DFT results

r2SCAN+rVV10 run on ScPaCl6 [C2/m, #12] finished: energy above hull = 66 meV/atom, cohesive energy = 4.65 eV/atom, density = 3.71 g/cm³, formation energy with spin-orbit coupling = -2.277 eV/atom
r2SCAN+rVV10 run on InAlSb2 [P-4m2] finished: bulk modulus = 52 GPa
MACE-MPA-0 (machine-learned potential) run on V7Pt [I4/mmm, #139] finished: energy of formation = -0.21 eV per atom
r²SCAN run on Pb2(BO3)Br [P321, #150] finished: highest phonon frequency = 1275 cm-1, highest longitudinal phonon frequency at gamma = 1272 cm-1, mean phonon frequency = 353 cm-1, Debye temperature of the mean phonon frequency = 677 K, widest phonon gap = 290 cm-1, zero point energy = 65.7 meV/atom